## TaNb2VO10 (space group Pm)
r²SCAN+D3(BJ) results
conventional cell volume (Z = 1): 166.2 Å³

## KScHfTiO6 (space group F-43m)
DFT (LDA) results
unit cell volume (Z = 4): 479.1 Å³

## Cr2Fe3NiPt2 (space group Fmmm)
DFT (r2SCAN) results
unit cell volume: 416.6 Å³
number of atoms in the cell: 32
volume per atom: 13.02 Å³

## MoW3C4 (space group P-6m2, No. 187)
DFT (PBE) results
conventional cell volume: 83.92 Å³
number of formula units Z: 1

## Zn4SiS6 (space group Cc, No. 9)
AM05 results
volume of the conventional unit cell (44 atoms): 859.2 Å³

## Cd3ZnSTe3 (space group R3m, No. 160)
PBEsol+U results
volume of the conventional unit cell (hexagonal axes): 720.9 Å³
number of formula units Z: 3

## In2CuPd5 (space group Pbam, No. 55)
DFT (r2SCAN) results
unit cell volume: 250.1 Å³
number of atoms in the cell: 16

## Li2IBr (space group P3m1, No. 156)
r²SCAN+rVV10 results
unit cell volume: 112.8 Å³
number of formula units Z: 1

## Tl2MgF4 (space group I4/mmm)
hybrid DFT (HSE06) results
conventional cell volume: 238.1 Å³
number of formula units Z: 2
volume per atom: 17.01 Å³

## CaCrO4 (calcium chromate(VI)) (space group I41/a, No. 88)
DFT (r2SCAN) results
volume of the conventional unit cell: 295.7 Å³
number of formula units Z: 4

## CsNiF3 (cesium nickel trifluoride) (space group Pm-3m, No. 221)
hybrid DFT (HSE06) results
remark: not the ground state
volume of the unit cell (Z = 1): 74.61 Å³

## SnFCl (space group P4/nmm, No. 129)
DFT (PBEsol) results
unit cell volume: 113.6 Å³
number of atoms in the cell: 6
volume per atom: 18.93 Å³

## Na2HPO4 (sodium phosphate dibasic) (space group P21/c, No. 14)
DFT (r2SCAN) results
volume of the unit cell (Z = 4): 361.0 Å³
volume per atom: 11.28 Å³

## LuNbO4 (lutetium orthoniobate) (space group C2/m, No. 12)
CHGNet 0.3.0+D3(BJ) (machine-learned potential) results
volume of the unit cell (Z = 4): 356.5 Å³
volume per atom: 14.85 Å³

## otavite (cadmium(II) carbonate)
DFT (r2SCAN) results
volume of the conventional unit cell (hexagonal axes): 345.0 Å³
number of formula units Z: 6

## NiBaS2O8 (space group R-3, No. 148)
MS0 results
unit-cell volume (hexagonal axes, 36 atoms): 455.8 Å³

## CaMo4Ru45Os6 (space group P-6m2)
DFT (r2SCAN) results
volume of the unit cell (56 atoms): 773.9 Å³

## TiO2 (titania) (space group P3121, No. 152)
PET-OMat-S (machine-learned potential) results
conventional cell volume (Z = 3): 182.2 Å³

## Bi3Rh4Nb4Sb (space group P-43m, No. 215)
MACE-MPA-0 (machine-learned potential) results
volume of the conventional unit cell (12 atoms): 251.7 Å³

## SrBi2O6 (space group P-31m)
r²SCAN+rVV10 results
unit cell volume: 142.0 Å³
number of formula units Z: 1

## monoclinic scandium oxide fluoride
DFT (r2SCAN) results
cell volume V: 138.4 Å³
number of formula units Z: 4
volume per atom: 11.53 Å³

## PtLa4N2 (space group Cmcm, No. 63)
DFT (r2SCAN) results
unit cell volume (28 atoms): 640.4 Å³
volume per atom: 22.87 Å³

## ZrTiO4 (zirconium titanate) (space group I41/a, No. 88)
PET-OMAD-S (machine-learned potential) results
volume of the unit cell (24 atoms): 254.2 Å³

## chalcopyrite-type CuPN2
DFT (r2SCAN) results
cell volume: 153.1 Å³
number of atoms in the cell: 16